InGe3Bi [P21/m] | r²SCAN+rVV10 | conventional cell volume (Z = 2): 236.1 Å³ | volume per atom: 23.61 Å³
Ba2SeS [P4/mmm] | rev-vdW-DF2 | cell volume V: 137.7 Å³ | number of formula units Z: 1
SrCaRu2O6 [Amm2] | MACE-MPA-0 (machine-learned potential) | cell volume V: 241.0 Å³ | number of formula units Z: 2
HfTi2NbSi8 [Pm] | PET-OMAD-S (machine-learned potential) | unit cell volume: 174.9 Å³ | number of formula units Z: 1
Ag2MgGeSe2Te2 [P1] | DFT-PBEsol | volume of the unit cell: 453.2 Å³ | number of atoms in the cell: 16
WSSe [P3m1] | GFN1-xTB (tight binding) (remark: doubtful: it relaxed to a cell whose proportions differ from the given one's by over 8%) | cell volume: 213.8 Å³ | number of atoms in the cell: 12
Li2Be2PBi [P4mm] | DFT-PBEsol | volume of the unit cell: 94.59 Å³ | number of formula units Z: 1
LaCuAg [C2/m] | DFT (r2SCAN) | unit cell volume: 264.2 Å³ | number of atoms in the cell: 12
RbTl2TaSe4 [I-42m] | DFT (r2SCAN) | unit cell volume: 530.2 Å³ | number of atoms in the cell: 16
CoTi6N4 [Cmcm] | DFT (r2SCAN) | volume of the conventional unit cell: 478.3 Å³ | number of formula units Z: 4
Ga4SnSb2Te [I-42m] | r²SCAN+rVV10 | conventional cell volume: 463.0 Å³ | number of atoms in the cell: 16 | volume per atom: 28.94 Å³
GaAl3Te4 [I-42m] | MACE-MPA-0 (machine-learned potential) | unit cell volume: 445.5 Å³ | number of formula units Z: 2
Rb4HClBr2 [P2/m] | DFT (r2SCAN) | volume of the conventional unit cell (Z = 1): 296.5 Å³ | volume per atom: 37.07 Å³
Hf2Nb3MoC4 [P3m1] | PET-OMat-S (machine-learned potential) | unit-cell volume: 139.1 Å³ | number of formula units Z: 1
SrNa2SiTe4 [I222] | hybrid DFT (HSE06) | unit cell volume (16 atoms): 547.9 Å³
MgBeI4 [I-42m] | r²SCAN+rVV10 | cell volume V: 427.7 Å³ | number of formula units Z: 2
CoNi [R-3m] | CHGNet 0.3.0 (machine-learned potential) | unit cell volume (hexagonal axes): 64.87 Å³ | number of formula units Z: 3
CsGaS2-mC16 [C2/c] | PET-OMat-S (machine-learned potential) | cell volume (16 atoms): 530.0 Å³
BeGaBO4 [I-4] | hybrid DFT (HSE06) | cell volume (Z = 2): 122.4 Å³ | volume per atom: 8.740 Å³
B2 MgAu [Pm-3m] | DFT-PBEsol | unit-cell volume (2 atoms): 34.53 Å³
CuAlSn [F-43m] | PET-OMat-S (machine-learned potential) | unit cell volume (12 atoms): 226.9 Å³
Ga2SbP [Pmc21] | DFT (r2SCAN) | volume of the conventional unit cell (8 atoms): 193.7 Å³
Fe2Ni [C2/m] | DFT-PBEsol | unit cell volume (12 atoms): 130.3 Å³
SrCrF8 [P2/m] | r²SCAN+rVV10 | volume of the conventional unit cell (Z = 2): 297.2 Å³
BaPtAl6 [P4/mmm] | rSCAN | conventional cell volume (Z = 1): 165.6 Å³
SnBr2 [Pnnm] | r²SCAN+rVV10 | unit cell volume (Z = 2): 206.9 Å³ | volume per atom: 34.48 Å³
NbWMo6 [P4/mmm] | MS-B86bl | unit cell volume: 126.8 Å³ | number of atoms in the cell: 8
Al4Sb3Se [Pmm2] | DFT (LDA) | volume of the conventional unit cell: 175.5 Å³ | number of formula units Z: 1
Hf2TiCN2 [P3m1] | DFT-PBEsol | conventional cell volume (6 atoms): 65.84 Å³ | volume per atom: 10.97 Å³
LiPd2GaO6 [P-31m] | DFT (r2SCAN) | cell volume V: 120.3 Å³ | number of atoms in the cell: 10 | volume per atom: 12.03 Å³
wurtzite BeSe [P63mc] | GFN1-xTB (tight binding) | volume of the conventional unit cell (Z = 2): 68.16 Å³ | volume per atom: 17.04 Å³
Cd5ZnS4Te2 [Pmm2] | DFT-PBEsol | volume of the conventional unit cell: 319.8 Å³ | number of formula units Z: 1 | volume per atom: 26.65 Å³